Calculated properties

formula; space group; theory; onset of direct absorption at 1 per μm [eV]; theoretical onset above band gap [eV]; onset of direct absorption at 10 per μm [eV]; direct absorption at 589 nm [per μm]; efficiency of an ideal solar cell 0.5 μm thick by direct absorption [%]
KCs2At3; P-3m1; r2SCAN+rVV10 shifted to the HSE06 gap; 4.05; 0.03; 4.91; 0.00; 0.0
SrSI; C2/m; r2SCAN+rVV10 shifted to the HSE06 gap; 3.79; 0.10; 4.25; 0.00; 0.3
V2ZnSrO7; P21/c; r2SCAN shifted to the HSE06 gap; 4.49; 0.07; 4.69; 0.00; 0.0
C16H11NO2; P-1; r2SCAN+rVV10 shifted to the HSE06 gap; 3.30; 0.20; 3.43; 0.00; 2.1
PaCa2Cs3S6; C2/m; r2SCAN+rVV10 shifted to the HSE06 gap; 3.55; 0.07; 3.84; 0.00; 0.8
Ba(ClO3)2; Fdd2; r2SCAN shifted to the HSE06 gap; 7.24; 0.11; 7.28; 0.00; 0.0
MnMg2Rb3Cl9; P-3m1; r2SCAN+U+rVV10 shifted to the HSE06 gap; 5.84; 0.52; 6.31; 0.00; 0.0
VSn2RbF8; P-1; r2SCAN+U+rVV10 shifted to the HSE06 gap; 3.38; 0.12; 5.88; 0.00; 0.6